DFT results

* tetragonal Mg$_{4}$ZnO$_{5}$ (I4/mmm), biaxially strained by -1.2% in the (001) plane: DFT-r2SCAN strain normal to the (001) plane 0.881 %
* tetragonal U$_{2}$Rh$_{2}$Sn (P4/mbm), biaxially strained by +4.5% in the (001) plane: DFT-PBEsol strain normal to the (001) plane -5.620 %
* tetragonal TiTa$_{4}$Fe$_{5}$ (P4/mmm), biaxially strained by +1.2% in the (001) plane: DFT-PBEsol strain normal to the (001) plane -1.199 %
* tetragonal K$_{2}$AgSbO$_{4}$ (I$\bar{4}$), biaxially strained by +2% in the (001) plane: DFT-r2SCAN strain normal to the (001) plane -2.229 %